crystal & symmetry & method & result \\
\hline
AuH$_2$Na & #166 & DFT (r2SCAN) & unit cell volume (hexagonal axes, 12 atoms) 173.4 Å³ \\
Cd4Sb6ICl & C2 & vdW-DF-cx & unit cell volume 751.9 Å³; number of formula units Z 2; volume per atom 31.33 Å³ \\
Al$_2$NiPt & #225 & optB86b-vdW & unit cell volume (16 atoms) 213.2 Å³ \\
Hf$_{12}$N$_{13}$ & #87 & DFT (r2SCAN) & unit cell volume 596.0 Å³; number of formula units Z 2 \\
BiTi$_6$Zn & #187 & DFT (r2SCAN) & unit cell volume 141.1 Å³; number of formula units Z 1 \\
Ba$_2$LaNbO$_6$ & #225 & DFT (r2SCAN) & unit cell volume (Z = 4) 658.0 Å³ \\
h-BN & #194 & vdW-DF3-opt1 & unit cell volume 35.34 Å³; number of formula units Z 2 \\
MoNi12Sb3 & P4/mmm & DFT (r2SCAN) & unit cell volume (16 atoms) 197.9 Å³ \\
CoAl2Si & I4/mmm & DFT (r2SCAN) & unit cell volume (Z = 4) 216.5 Å³ \\
Rh$_5$SiTi & #123 & DFT (r2SCAN) & unit cell volume (Z = 1) 99.40 Å³ \\
Zn$_2$H$_4$C(CO$_3$)$_2$ & #8 & DFT (r2SCAN) & unit cell volume (Z = 2) 321.0 Å³ \\
CaTiF6 & R-3m & hybrid DFT (HSE06) & unit cell volume (hexagonal axes, 24 atoms) 295.3 Å³ \\
Cs$_2$S$_3$ & #36 & HSE06+D3 & unit cell volume 643.6 Å³; number of atoms in the cell 20 \\
Au$_2$BrCs$_3$ & #71 & DFT (r2SCAN) & unit cell volume (12 atoms) 581.6 Å³ \\
GaO$_2$Sn & #12 & r2SCAN+rVV10 & unit cell volume 2341 Å³; number of formula units Z 40 \\
Mg$_5$Zn$_3$ & #193 & DFT (r2SCAN) & unit cell volume 306.6 Å³; number of formula units Z 2 \\